Calculated properties

Task: estimate the DFT (PBEsol) result for AlGa₃S₄ (C2).
Answer: softest optical mode frequency at q = 0 (negative if unstable) -83.36 cm^-1, ε∞ (isotropic average) 8.531 and zero-frequency electronic refractive index (directional average) 2.921

Q: What does DFT-LDA give for MoP (P-6m2) (+3% shear strain between [0001] and [11-20])?
A: The density of states N(E) averaged over approximately EF ± 0.2 eV is 0.381 states/eV per atom, the Fermi-surface average of vF is 6.336 10⁵ m/s, the Drude plasma energy ħω_p averaged over directions is 5.589 eV, the ρ0λ averaged over transport directions is 11.05 10⁻¹⁶ Ω m², the strain-induced change in total energy is 7.230 meV/atom and the shear component of the stress tensor is 5.559 GPa.